First-principles data

formula & theory & remark & phonon entropy at 300 K [k_B per atom] & zero-point energy (ZPE) [meV/atom] \\
\hline
melt-quenched amorphous 33ZrO2-31SiO2-19TiO2-17HfO2 (mol%) & r2SCAN+rVV10 & a learned potential made the glass & 2.06 & 80.8 \\
non-crystalline BSiON (21 at.% B, 16.5 at.% Si, 58.8 at.% O and 3.8 at.% N) & r2SCAN+rVV10 & a learned potential made the glass & 1.60 & 119 \\